According to DFT (r2SCAN), RhPdSb [P4/nmm] has a field gradient Vzz (Rh) of 2.33 ×10²¹ V/m², a field gradient's asymmetry (Rh) of 0.00, a field gradient Vzz (Pd) of -5.13 ×10²¹ V/m², a field gradient's asymmetry (Pd) of 0.00, a quadrupole coupling size (Pd) of 81.9 MHz and a highest NQR line (Pd) of 24.6 MHz. At the r2SCAN+rVV10 level, In4SnSe8 [R3m] (calculated at 600 K) shows a cubic forces at classical thermal displacements percent of harmonic of 28, a four phonon percent of heat carrying phonons scattering of 18 and a tunnelling percent of conductivity of 23. At the r2SCAN+rVV10 level, amorphous Hf48Si25Zr17Al10 oxide (remark: a learned potential made the glass) shows an electronic dielectric constant of 3.63 and a static dielectric constant of 12.9. At the DFT (r2SCAN) level, CuPdO2 [Pmna] shows a distance to the next valence band of its spin of 0.00 eV. According to hybrid DFT (HSE06), KHg2AlS4 [I222] has a computed smallest direct gap of 3.023 eV. According to r2SCAN+rVV10, NaAg5Br6 [C2/m] has an energy above hull of 6 meV/atom, a cohesive energy of 2.81 eV/atom and a density of 6.04 g/cm³. According to DFT (r2SCAN), Hf4Bi2AsP [P-3m1] has a unscreened plasma energy of free electrons of 2.37 eV, a least unscreened plasma energy over polarisations of 2.07 eV, a lowest plasmon of 18.01 eV, a sunlight absorbed by an opaque piece of 48 %, a daylight through a 10 nm film of 29 % and a width of hyperbolic range of 0.00 eV. At the DFT (r2SCAN) level, CaRuN3 [P2/m] shows a nearest neighbours (N–N) of 1.20 Å, a nearest neighbours (Ru–N) of 1.84 Å and a nearest neighbours (Ca–N) of 2.48 Å. At the optB88-vdW level, LaAu [Pm-3m] shows a volume of 26.2 Å³/atom. At the r2SCAN+rVV10 level, PbSn3Te4 [Cmmm] shows a bulk modulus of 46 GPa. At the MACE-MPA-0 (machine-learned potential) level, SrYGa8 [C2/m] (remark: doubtful: it relaxed to a cell whose proportions differ from the given one's by over 8%) shows a volume of 20.4 Å³/atom. According to DFT (r2SCAN), Fe5As [C2/m] has a states at the Fermi level of 0.57 per eV per atom. According to r2SCAN+U, CoAl3O6 [R-3c] has a formation energy of -2.83 eV/atom. According to r2SCAN+rVV10, V2MoO8(010) with a ZrTe(10-10) overlayer has a shortest distance across of 3.19 Å and an interface dipole of -1.49 eV. According to DFT (r2SCAN), BaMg6Ag4 [P-6m2] has a plasma energy (a) of 3.9 eV and a plasma energy (c) of 5.7 eV. According to DFT (r2SCAN), a substitutional strontium impurity at the hafnium site next to a substitutional silicon impurity at the hafnium site in polar orthorhombic hafnium(IV) oxide [Pca21] (remark: some electrons of Si_Hf–Sr_Hf(-4) may be the host's own) has a metastable transition level above valence band (-3/-4) of 4.58 eV.